Computed values

r2SCAN gives the (2 1 1) surface plane of InNi3N (Pm-3m, #221) (non-spin-polarized) a surface formation energy of 1.5 J m⁻².

r2SCAN shifted to the HSE06 gap gives Ir3InNa4S8 (R-3m, #166) a calculated optical absorption onset relative to E_g of 0.27 eV, a photon energy at which the direct absorption coefficient reaches 10 μm⁻¹ of 2.98 eV, an absorption coefficient at 589 nm from direct transitions of 0.00 per μm and an ideal solar conversion efficiency of a 0.5 micron thick PV cell without phonon-assisted absorption of 12.9 %.